First-principles data

Crystal	Symmetry	Theory	Result
BaO4I2	Ccce	GGA-PBEsol	volume of the unit cell 565.2 Å³; number of formula units Z 4; volume per atom 20.19 Å³
cubic potassium zinc trifluoride	-	PET-MAD-S 1.6 (machine-learned potential)	unit-cell volume (Z = 1) 66.08 Å³
HfZrSe2Te2	P2/m	rVV10	conventional cell volume (6 atoms) 172.7 Å³
Y5Rh4	Pnma	r²SCAN	volume of the conventional unit cell 791.6 Å³; number of atoms in the cell 36